compound  symmetry  case  theory  remark  result
orthorhombic Sr<sub>2</sub>YMnO<sub>5</sub>  Cmc2<sub>1</sub>, orthorhombic  -  r2SCAN+U  -  number of 4d electrons per yttrium atom in filled states 1.3; Y 4d-band center vs. VBM (occupied states) -2.89 eV; number of 3d electrons per manganese atom in filled states 5.0; Mn 3d-band center vs. VBM (occupied states) -3.23 eV; number of 2p electrons per oxygen atom in filled states 5.1; O 2p-band center vs. VBM (occupied states) -2.35 eV
monoclinic sodium hexafluorocobaltate(III)  P2<sub>1</sub>/c, monoclinic  -  r2SCAN+U  -  V/N 12.2 Å^3/atom
tetragonal RbP<sub>3</sub>  I4/mcm, tetragonal  -  r²SCAN  -  frequency of the lowest Γ-point optical mode (negative values denote imaginary frequencies) 20.87 cm-1; average electronic part of the relative permittivity 4.536; long-wavelength refractive index n<sub>∞</sub> averaged over polarisation directions 2.130
monoclinic ordered CsNaPS<sub>3</sub>  C2/m, monoclinic  -  r2SCAN+rVV10  -  distance to the convex hull 64 meV atom⁻¹; atomisation energy per atom 3.47 eV per atom; density 2.62 g/cm^3
monoclinic CuIn<sub>2</sub>  C2/c, monoclinic  -  r²SCAN  -  density of states at the Fermi level 0.34 per eV per atom
orthorhombic HoNiGa<sub>4</sub>  Cmcm, orthorhombic  -  r²SCAN  -  unscreened Drude plasma frequency ħω_p 4.85 eV; lowest principal unscreened plasma frequency 3.66 eV; lowest bulk plasmon energy 14.70 eV; plasmonic quality factor −ε<sub>1</sub>/ε<sub>2</sub> at 633 nm 0.11; solar absorptance α<sub>s</sub> (opaque) 36 %; luminous transmittance T<sub>lum</sub> for a 10 nm thin film 16 %
trigonal Pt<sub>2</sub>ZnAl<sub>2</sub>  P-3m1, trigonal  -  r²SCAN  -  Pt 5d contribution to N(E<sub>F</sub>) in states per eV per Pt atom 0.18; Zn 3d contribution to N(E<sub>F</sub>) in states per eV per Zn atom 0.013; Al 3p contribution to N(E<sub>F</sub>) in states per eV per Al atom 0.33
VCoRuAl  F-43m  -  r²SCAN  -  number of 3d electrons per vanadium atom in filled states 3.8; normalized first moment of the occupied V 3d projected density of states about E<sub>F</sub> -2.69 eV; number of 3d electrons per cobalt atom in filled states 7.8; normalized first moment of the occupied Co 3d projected density of states about E<sub>F</sub> -2.47 eV; number of 4d electrons per ruthenium atom in filled states 7.5; normalized first moment of the occupied Ru 4d projected density of states about E<sub>F</sub> -3.18 eV
monoclinic Ba<sub>2</sub>P<sub>7</sub>Cl  P2<sub>1</sub>/m, monoclinic  -  r²SCAN  -  net spin moment 0.00 μ_B/atom
rhombohedral BaIrCu<sub>2</sub>  R3m, rhombohedral  -  r²SCAN  -  DOS(E<sub>F</sub>) (with SOC) 0.45 per eV per atom
tetragonal Pr<sub>2</sub>Zr<sub>2</sub>O<sub>5</sub>S<sub>2</sub>  I4/mmm, tetragonal  +3% biaxial strain in the (001) plane, other dimensions held  HSE06  -  max. atomic spin moment m<sub>s</sub> 1.906 μ_B
tetragonal AgAlSnTe<sub>4</sub>  I-4, tetragonal  -  r²SCAN  -  net spin moment 0.00 μ_B/atom
monoclinic Sc<sub>6</sub>Se<sub>3</sub>TeO<sub>2</sub>  C2/m, monoclinic  -  r2SCAN+D3(BJ)  -  density of states within about 0.4 eV of the Fermi energy 0.524 states/eV per atom; mixing energy relative to Sc<sub>2</sub>SeTe and Sc<sub>2</sub>SeO in the R-3m structure 179.5 meV atom⁻¹
cubic KSrP  F-43m, cubic  -  PBEsol  -  Voigt-Reuss-Hill Poisson ratio ν<sub>VRH</sub> 0.288; longitudinal sound velocity v<sub>l</sub> (polycrystalline) 4.289 km s⁻¹; polycrystalline transverse sound velocity 2.341 km s⁻¹; elastic Debye temperature θ<sub>D</sub> 242.5 K
orthorhombic AgAlSTe  I2<sub>1</sub>2<sub>1</sub>2<sub>1</sub>, orthorhombic  -  PBEsol  -  lattice parameter along the a axis 5.827 Å; b 6.131 Å; lattice parameter c 11.16 Å; density 4.908 g/cm^3; mean nearest-neighbor separation 2.435 Å
orthorhombic BaLaSi<sub>2</sub>  Cmcm, orthorhombic  -  r²SCAN  -  distance to the convex hull 0.0 meV atom⁻¹; atomisation energy per atom 4.51 eV per atom; total density of states (TDOS) at E<sub>F</sub> 0.22 per eV per atom; density 4.65 g/cm^3
triclinic MnGa<sub>2</sub>TeS<sub>3</sub>  P1, triclinic  -  r2SCAN and HSE06  -  maximum squared thickness-shear coupling factor 1.3 %; maximum e<sub>31</sub>,f 0.24 C m⁻²; largest energy harvesting figure of merit e<sub>31</sub>,f²/ε 0.72 GPa
rhombohedral Ca<sub>2</sub>Ag<sub>15</sub>In<sub>2</sub>  R-3m, rhombohedral  -  r²SCAN  -  ε″ (interband, 0.5 eV) 155; ε″ (interband, 0.75 eV) 77; ε″ (interband, 1 eV) 36; ε″ (interband, 1.25 eV) 21; ε″ (interband, 1.5 eV) 12; ε″ (interband, 2 eV) 5.7
orthorhombic Mg<sub>2</sub>InVN<sub>4</sub>  Pmn2<sub>1</sub>, orthorhombic  -  r²SCAN  -  C11 239 GPa; C12 111 GPa; C13 102 GPa; C22 229 GPa; C23 93.8 GPa; C33 212 GPa
orthorhombic Sr<sub>2</sub>CaMoO<sub>6</sub>  Pmmn, orthorhombic  -  r²SCAN  -  largest electro-optic tensor element r<sub>ij</sub> 0.00 pm/V; maximum electro-optic figure of merit n³r 0.00 pm/V; largest electro-optic n³r normalised to the permittivity along the field 0.00 pm/V
tetragonal Ti<sub>5</sub>CN<sub>4</sub> (110) surface  I4/mmm, tetragonal  8.4 Å film  r²SCAN  -  surface formation energy 1.53 J m⁻²
orthorhombic KRbGeAs<sub>2</sub>  Ima2, orthorhombic  -  SCAN+rVV10  doubtful: it includes the strain energy of another functional's geometry  mixing energy relative to Rb<sub>2</sub>GeAs<sub>2</sub> and K<sub>2</sub>GeAs<sub>2</sub> in the Ibam structure 3.763 meV atom⁻¹
tetragonal Ta<sub>2</sub>FePt  P4/mmm, tetragonal  -  r²SCAN  -  V/N 15.3 Å^3/atom
Hf2Ti4C3P3  C2/c  -  r²SCAN  -  Hf 5d contribution to N(E<sub>F</sub>) in states per eV per Hf atom 0.62; Ti 3d contribution to N(E<sub>F</sub>) in states per eV per Ti atom 1.02; C 2p contribution to N(E<sub>F</sub>) in states per eV per C atom 0.097; P 3p contribution to N(E<sub>F</sub>) in states per eV per P atom 0.22
tetragonal HgBeO<sub>2</sub>  I-42d, tetragonal  -  r²SCAN  has imaginary modes; without LO-TO splitting  highest Γ-point phonon frequency 693 cm-1
Tl3Pb2TaS6  C2/m  -  r2SCAN+rVV10  -  distance to the convex hull 3 meV atom⁻¹; atomisation energy per atom 4.09 eV per atom; density 7.61 g/cm^3; formation energy with SOC -0.670 eV per atom
P6/mmm HfB2(10-11) on I41/amd TbAsO4(110)  -  -  r2SCAN+rVV10  -  d<sub>min</sub> (film–substrate) 1.45 Å; interfacial dipole shift -0.97 eV
Au (110)/ML PtSe<sub>2</sub>  -  -  r2SCAN+rVV10  -  work per unit area to rigidly separate the interface 0.937 J m⁻²; vertical distance between the monolayer and the surface 2.404 Å; contact work function 5.037 eV; shift of the vacuum level caused by the 2D overlayer -0.194 eV
tetragonal NiPt<sub>4</sub>CuGa<sub>2</sub>  P4/mmm, tetragonal  -  r²SCAN  -  DOS(E<sub>F</sub>) (with SOC) 0.47 per eV per atom
monoclinic Cs<sub>3</sub>YI<sub>6</sub>  P2<sub>1</sub>/c, monoclinic  -  an estimate of Ce³⁺'s light (r2SCAN+U ΔSCF and a learned potential's force constants, scaled to measurement)  -  estimated Ce³⁺ 5d–4f photoluminescence (PL) energy 3.16 eV
Ba2CaCuNi2F14  Cc  -  r2SCAN+U  -  distance to the convex hull 5 meV atom⁻¹; density 4.83 g/cm^3
orthorhombic Pt<sub>5</sub>In<sub>3</sub>  Cmmm, orthorhombic  -  r²SCAN  -  Drude plasma frequency 4.81 eV; rms band velocity at the Fermi level 7.04 ×10⁵ m/s; ρ<sub>0</sub> × λ 16.3 ×10⁻¹⁶ Ω m²; lowest plasma frequency ω<sub>p</sub> 3.65 eV; largest principal plasma frequency 5.54 eV; best-axis ρλ 12.6 ×10⁻¹⁶ Ω m²